Computed values

Calculations on ZnPdP4 [Pc, #7] with GGA-PBEsol yield a cell volume V (Z = 2) of 201.0 Å³ and a volume per atom of 16.75 Å³.

With HSE06, we obtain for Al3CuNbTi [R3m, #160] a cell volume V (hexagonal axes, Z = 3) of 271.0 Å³ and a volume per atom of 15.05 Å³.

With r²SCAN, we obtain for Rh3Mn4Te4 [R3m, #160] a cell volume V (hexagonal axes) of 674.5 Å³ and a number of formula units Z of 3.

With GFN1-xTB (tight binding), we obtain for MoWS2Se2 [P3m1, #156] a cell volume V of 109.9 Å³ and a number of formula units Z of 1.